Computed values

r2SCAN with HSE06 band edges run on Re₃Mo on a-SiO₂ (remark: a learned potential made the glass; doubtful) finished: barrier height ΦBp = 5.128 eV
r²SCAN run on La2Ga3Al5 in P-4m2 finished: average volume of lanthanum atoms by Bader partitioning = 23.7 Å^3, average volume of gallium atoms by Bader partitioning = 23.4 Å^3, average volume of aluminum atoms by Bader partitioning = 17.9 Å^3